Computed values

La3Zn2Sb3O14 [R-3m] by r²SCAN → conventional cell volume (hexagonal axes) 866.6 Å³, number of formula units Z 3, volume per atom 13.13 Å³
SnGe2Cl6 [C2/c] by r2SCAN+rVV10 → conventional cell volume (Z = 4) 987.5 Å³
Pt2Au [P-3m1] by EAM (force field) → conventional cell volume (3 atoms) 47.37 Å³
Sc3SnO [Pm-3m] by r²SCAN → conventional cell volume (5 atoms) 87.17 Å³, volume per atom 17.43 Å³
Li3AgLu4Se8 [P-3m1] by GGA-PBEsol → conventional cell volume 347.6 Å³, number of atoms in the cell 16
VHf2SeS5 [Cm] by rVV10 → conventional cell volume (Z = 2) 391.3 Å³
SiGe [I-4m2] by GGA-PBE → conventional cell volume 69.06 Å³, number of formula units Z 2
Ba4MgS5 [R-3m] by PET-OMAD-S+D3(BJ) (machine-learned potential) → conventional cell volume (hexagonal axes) 826.2 Å³, number of atoms in the cell 30